W4C3 [R-3m, #166], neutral W_i, carbon-rich, 28 atoms/cell
functional: MS-B86bl
remark: doubtful: it includes the strain energy of another functional's geometry
E_f: 10.1 eV

LaTiIr2Ga [I-4m2, #119]
functional: PBEsol+DMFT
max. long-lived d moment (PM state): 0.131 Bohr magnetons
largest instantaneous d-electron local moment: 1.565 Bohr magnetons
mass enhancement m*/m: 1.052